Computed values

GdRhCl₆ in C2, monoclinic was studied in r2SCAN+rVV10, where its site moments (Gd) equals 6.94 μB.

Within r²SCAN, Cs₄RbZn₃F₁₂ in Im3̄m, cubic is found to have a site moments (Zn) of 0.11 μB.

C₁₆H₁₂CuN₈ in C2/c, monoclinic was studied in r2SCAN+rVV10, where its site moments (Cu) equals 0.68 μB.

Within r²SCAN, CaRhAsO₆ in P3̄1c, trigonal is found to have a site moments (Rh) of 0.83 μB and a site moments (O) of 0.14 μB.

Within r2SCAN+rVV10, Rb₂CdU₃S₈ in R3m, rhombohedral is found to have a site moments (U) of 1.92 μB.

Within r²SCAN, TiAgZn₆ in P4/mmm, tetragonal is found to have a site moments (Ti) of 0.21 μB.

Within r²SCAN, NbNiIrGa in I4̄m2, tetragonal is found to have a site moments (Nb) of 0.17 μB, a site moments (Ni) of 0.64 μB and a site moments (Ir) of 0.14 μB.

Within r2SCAN+U, MnRhO4 in I41md is found to have a site moments (Mn) of 2.63 μB and a site moments (Rh) of -0.46 μB.

CrRh5Pd2 in I4/mmm was studied in r²SCAN, where its site moments (Cr) equals 2.53 μB and its site moments (Pd) equals -0.21 μB.

Within r²SCAN, Co₄As₃S₅ in R3, rhombohedral is found to have a site moments (As) of -0.03 μB.

Within r²SCAN, NbNi₂Zn in Pmmn, orthorhombic is found to have a site moments (Nb) of 0.10 μB and a site moments (Ni) of 0.31 μB.

La₂Mg₄FePt in Amm2, orthorhombic was studied in r²SCAN, where its site moments (Fe) equals 2.73 μB.

ScZrInGa in P4mm, tetragonal was studied in r²SCAN, where its site moments (Sc) equals 0.34 μB and its site moments (Zr) equals 0.06 μB.

Within r2SCAN+U+rVV10, MoHC₂O₃Cl₆ in P1̄, triclinic is found to have a site moments (Mo) of 0.40 μB.

UIBr₆ in C2/m, monoclinic was studied in r2SCAN+rVV10, where its site moments (U) equals 1.19 μB.

Within r²SCAN, NbPd₅Al in P4/mmm, tetragonal is found to have a site moments (Nb) of 0.24 μB.

Within r2SCAN+U, RbTlUBr₆ in P3̄1c, trigonal is found to have a site moments (U) of 1.97 μB.

Within r²SCAN, Ce₂VCdAs₂O₂ in P4̄m2, tetragonal is found to have a site moments (Ce) of 0.84 μB, a site moments (V) of 2.53 μB and a site moments (As) of -0.06 μB.

Within r2SCAN+rVV10, CrTeBr in P3m1 is found to have a site moments (Cr) of 3.16 μB and a site moments (Te) of -0.23 μB.

Within r2SCAN+U, CaNiRuO6 in C2 is found to have a site moments (Ni) of 0.08 μB and a site moments (Ru) of 0.97 μB.

Within r2SCAN+rVV10, Fr₂PaBr₆ in Fm3̄m, cubic is found to have a site moments (Pa) of 0.96 μB.

Within r²SCAN, AmIrH₆ in R3̄m, rhombohedral is found to have a site moments (Am) of 5.71 μB.

Within r2SCAN+rVV10, Rb2PuO2Br4 in C2/m is found to have a site moments (Pu) of 1.62 μB and a site moments (O) of -0.10 μB.

CsMoF₆ in Immm, orthorhombic was studied in r2SCAN+U, where its site moments (Mo) equals 0.53 μB.

Within r²SCAN, Fe3GaAs in P-6m2 is found to have a site moments (Ga) of -0.09 μB and a site moments (As) of -0.06 μB.

Within r²SCAN, HgRuF₆ in P1̄, triclinic is found to have a site moments (Ru) of 1.16 μB.

Li₆MnV₃(PO₄)₆ in P1, triclinic was studied in r2SCAN+U, where its site moments (Mn) equals 4.24 μB.

KEu₂F₈ in C2/m, monoclinic was studied in r²SCAN, where its site moments (Eu) equals 5.64 μB.

MnNi₆Pt₅ in Cmmm, orthorhombic was studied in r²SCAN, where its site moments (Mn) equals 3.79 μB.

Within r²SCAN, La2YRh in Cmcm is found to have a site moments (La) of 0.07 μB.

Within r²SCAN, K4AmO4 in C2/m is found to have a site moments (Am) of 4.64 μB.

Within r2SCAN+U, Ni₂AlO₄ in Fd3̄m, cubic is found to have a site moments (Ni) of 1.49 μB.